Computed values

r2SCAN+rVV10 gives BiCaNaO3 (space group P3_1) a calculated electronic band gap of 2.79 eV.